cubic SnAgLi2(111) slab (space group F-43m), Li-terminated, with Ag beneath by r²SCAN => work function φ 2.87 eV
β-AuTi3(110) slab (space group Pm-3n) by GGA-PBEsol => work function φ 4.14 eV